Computed values

CaGa2 in P63/mmc / DFT-r2SCAN / imaginary dielectric function ε2 (interband only) at 3 eV 14 / imaginary dielectric function ε2 (interband only) at 5 eV 5.7
Pd3PtCu3 in R-3 / DFT-r2SCAN / imaginary dielectric function ε2 (interband only) at 3 eV 11 / imaginary dielectric function ε2 (interband only) at 5 eV 5.4
MgPd6Pt in Fm-3m / DFT-r2SCAN / imaginary dielectric function ε2 (interband only) at 0.5 eV 110 / imaginary dielectric function ε2 (interband only) at 0.75 eV 60 / imaginary dielectric function ε2 (interband only) at 1 eV 41 / imaginary dielectric function ε2 (interband only) at 1.25 eV 29 / imaginary dielectric function ε2 (interband only) at 1.5 eV 19 / imaginary dielectric function ε2 (interband only) at 2 eV 13
Al2Ba3Ge4 in C2/m / DFT-r2SCAN / imaginary dielectric function ε2 (interband only) at 0.5 eV 8.2 / imaginary dielectric function ε2 (interband only) at 0.75 eV 8.2 / imaginary dielectric function ε2 (interband only) at 1 eV 11 / imaginary dielectric function ε2 (interband only) at 1.25 eV 16 / imaginary dielectric function ε2 (interband only) at 1.5 eV 18 / imaginary dielectric function ε2 (interband only) at 2 eV 18
InMg2Zn in Pmmm / DFT-r2SCAN / imaginary dielectric function ε2 (interband only) at 0.5 eV 56 / imaginary dielectric function ε2 (interband only) at 0.75 eV 21 / imaginary dielectric function ε2 (interband only) at 1 eV 14 / imaginary dielectric function ε2 (interband only) at 1.25 eV 26 / imaginary dielectric function ε2 (interband only) at 1.5 eV 18 / imaginary dielectric function ε2 (interband only) at 2 eV 25
Sn4TaTi in I4/mcm / DFT-r2SCAN / imaginary dielectric function ε2 (interband only) at 0.5 eV 45 / imaginary dielectric function ε2 (interband only) at 0.75 eV 48 / imaginary dielectric function ε2 (interband only) at 1 eV 39 / imaginary dielectric function ε2 (interband only) at 1.25 eV 28 / imaginary dielectric function ε2 (interband only) at 1.5 eV 24 / imaginary dielectric function ε2 (interband only) at 2 eV 18
Bi3Nb12Ta in Pmmm / DFT-r2SCAN / imaginary dielectric function ε2 (interband only) at 0.5 eV 102 / imaginary dielectric function ε2 (interband only) at 0.75 eV 76 / imaginary dielectric function ε2 (interband only) at 1 eV 53 / imaginary dielectric function ε2 (interband only) at 1.25 eV 45 / imaginary dielectric function ε2 (interband only) at 1.5 eV 40 / imaginary dielectric function ε2 (interband only) at 2 eV 28
AgCaMgSn2 in I-4m2 / DFT-r2SCAN / imaginary dielectric function ε2 (interband only) at 3 eV 13 / imaginary dielectric function ε2 (interband only) at 5 eV 5.4
PrZn5 in P6/mmm / DFT-r2SCAN / imaginary dielectric function ε2 (interband only) at 0.5 eV 56 / imaginary dielectric function ε2 (interband only) at 0.75 eV 29 / imaginary dielectric function ε2 (interband only) at 1 eV 30 / imaginary dielectric function ε2 (interband only) at 1.25 eV 28 / imaginary dielectric function ε2 (interband only) at 1.5 eV 21 / imaginary dielectric function ε2 (interband only) at 2 eV 25
Al12Nb in Im-3 / DFT-r2SCAN / imaginary dielectric function ε2 (interband only) at 0.5 eV 120 / imaginary dielectric function ε2 (interband only) at 0.75 eV 88 / imaginary dielectric function ε2 (interband only) at 1 eV 79 / imaginary dielectric function ε2 (interband only) at 1.25 eV 70 / imaginary dielectric function ε2 (interband only) at 1.5 eV 52 / imaginary dielectric function ε2 (interband only) at 2 eV 39
BS5Sc6 in C2/m / DFT-r2SCAN / imaginary dielectric function ε2 (interband only) at 3 eV 4.3 / imaginary dielectric function ε2 (interband only) at 5 eV 7.3
UIrGa5 in P4/mmm / DFT-r2SCAN / imaginary dielectric function ε2 (interband only) at 0.5 eV 41 / imaginary dielectric function ε2 (interband only) at 0.75 eV 41 / imaginary dielectric function ε2 (interband only) at 1 eV 40 / imaginary dielectric function ε2 (interband only) at 1.25 eV 40 / imaginary dielectric function ε2 (interband only) at 1.5 eV 28 / imaginary dielectric function ε2 (interband only) at 2 eV 23